Calculated properties

Q: What does DFT (r2SCAN) give for NiIr2O6 in P4_2/mnm?
A: The formation energy per atom is -0.99 eV/atom.

Q: What does RS-DDH give for ScCu2GaO4 in P-3m1 (+2.25% biaxial strain in the (0001) plane)?
A: The computed smallest direct gap is 3.385 eV.

Q: What does PBEsol+DMFT give for WCr2O8 in P-3m1?
A: The maximum long-time d-shell magnetic moment in the paramagnetic phase is 0.340 Bohr magnetons, the maximum instantaneous local moment of a d shell is 1.746 Bohr magnetons and the mass enhancement m*/m is 1.359.

Q: What does hybrid DFT (HSE06) give for AgMn2S4 in P2/m?
A: The computed spin-resolved band gap (one channel) is 2.13 eV.

Task: estimate the r²SCAN+U result for Sr2YFeO5 in Cmc2_1.
Answer: ⟨q_Bader⟩(Sr) 1.58 e, ⟨q_Bader⟩(Y) 2.16 e, ⟨q_Bader⟩(Fe) 1.76 e and ⟨q_Bader⟩(O) -1.42 e

Q: What does r²SCAN shifted to the HSE06 gap give for K3(O2)2Cl in Immm?
A: The long-wavelength index of refraction is 1.58, the clamped-ion dielectric permittivity ε(∞) is 2.51, the index of refraction at 589 nm is 1.76, the double refraction at long wavelengths is 0.229, the Δn at 589 nm is 0.366 and the photon energy hν at the 1 per micron onset of direct absorption is 2.38 eV.

Task: estimate the hybrid DFT (HSE06) result for RbCaSbBr6 in P-31m.
Answer: formation energy per atom -1.46 eV/atom

Task: estimate the DFT (r2SCAN) result for PtIn8O8 in Fm-3m (remark: without LO-TO splitting).
Answer: highest phonon wavenumber at q = 0 (without LO–TO splitting) 626 cm^-1

Task: estimate the hybrid DFT (HSE06) result for Li2La2Ti3O10 in I4/mmm.
Answer: computed band gap E_g 3.64 eV
When Li2La2Ti3O10 (I4/mmm) is measured, the band gap is 3.64 eV (powder).

Q: What does DFT (r2SCAN) give for LaRh3C in Pm-3m?
A: The Im ε_inter at ħω = 0.5 eV is 14, the Im ε_inter at ħω = 0.75 eV is 24, the Im ε_inter at ħω = 1 eV is 22, the Im ε_inter at ħω = 1.25 eV is 21, the Im ε_inter at ħω = 1.5 eV is 19 and the Im ε_inter at ħω = 2 eV is 23.

Q: What does r²SCAN with HSE06 band edges give for an Y monovacancy (V_Y) in rhombohedral yttrium oxyfluoride in R-3m?
A: The number of unpaired electrons (q = +3) is 0.00, the number of unpaired electrons (q = +2) is 1, the number of unpaired electrons (q = +1) is 0.00, the number of unpaired electrons (q = -1) is 0.00, the number of unpaired electrons (q = -2) is 1 and the number of unpaired electrons (q = -3) is 0.00.

Task: estimate the DFT (r2SCAN) result for ordered Ta1.5Nb0.5Fe in P4/mmm.
Answer: volume per atom 15.7 Å³ per atom